compound; space group; method; remark; result
Cd2SnGeAs4; No. 121; BEEF-vdW; -; "unit cell volume 457.3 Å³; number of atoms in the cell 16; volume per atom 28.58 Å³"
In3AlAsP3; No. 25; r2SCAN; -; "conventional cell volume 199.6 Å³; number of formula units Z 1"
Cu7Ge; No. 225; r2SCAN; -; "unit cell volume (Z = 4) 380.8 Å³; volume per atom 11.90 Å³"
TaVO5; Pmm2; MACE-MPA-0 (machine-learned potential); -; unit cell volume (Z = 2) 187.8 Å³
Nb2Rh; No. 69; HSE06; -; "volume of the conventional unit cell 195.8 Å³; number of formula units Z 4"
Mg2Mn2S3Se; R-3m; r2SCAN; not the ground state; "unit-cell volume (hexagonal axes) 438.4 Å³; number of formula units Z 3; volume per atom 18.27 Å³"
NiFeOF3; Pmn21; r²SCAN+rVV10; -; "cell volume 129.8 Å³; number of atoms in the cell 12"
SrLu2H8; No. 123; r2SCAN; -; "unit-cell volume 150.3 Å³; number of atoms in the cell 11"
Ni2AuSn2; P3m1; PBEsol; -; "unit cell volume 83.35 Å³; number of formula units Z 1; volume per atom 16.67 Å³"
Sc4Pd2InGa; No. 166; r2SCAN; -; "unit cell volume (hexagonal axes) 462.7 Å³; number of atoms in the cell 24; volume per atom 19.28 Å³"
AgTlV2O6; No. 15; PBE+U; -; "unit cell volume 668.4 Å³; number of atoms in the cell 40"
CaNiPtSi2; I-4m2; r2SCAN; -; "volume of the unit cell (Z = 2) 162.8 Å³; volume per atom 16.28 Å³"
H8N2IBr; P4mm; vdW-DF2; -; "conventional cell volume 161.8 Å³; number of formula units Z 1; volume per atom 13.48 Å³"
MnZr3N5; No. 12; r2SCAN; -; volume of the unit cell (36 atoms) 416.9 Å³
ReMoO6; No. 99; PBEsol; -; "cell volume 108.1 Å³; number of atoms in the cell 8; volume per atom 13.51 Å³"
SrRuSn3; I4mm; PET-OMat-S (machine-learned potential); -; "unit cell volume 267.0 Å³; number of atoms in the cell 10; volume per atom 26.70 Å³"
Li4Mg5Ta2O12; No. 5; r2SCAN; -; unit cell volume (46 atoms) 448.0 Å³
VWAuPt; No. 47; PET-OMat-S (machine-learned potential); -; unit-cell volume (Z = 1) 61.72 Å³
Hf2PtCu; No. 11; r2SCAN; -; "unit cell volume 142.7 Å³; number of atoms in the cell 8"
K2PdCl4; No. 123; PBE; -; "unit-cell volume (Z = 1) 216.9 Å³; volume per atom 30.99 Å³"
MgSiSb2; No. 166; PBE; -; "volume of the unit cell (hexagonal axes) 293.2 Å³; number of formula units Z 3"
ferberite (FeWO4); P2/c; PBEsol; -; conventional cell volume (12 atoms) 129.7 Å³
Sr7Mg; No. 187; PET-OMat-S (machine-learned potential); -; unit cell volume (8 atoms) 400.0 Å³
Cd7S5SeTe; R3m; PBEsol; -; "volume of the conventional unit cell (hexagonal axes) 886.7 Å³; number of atoms in the cell 42"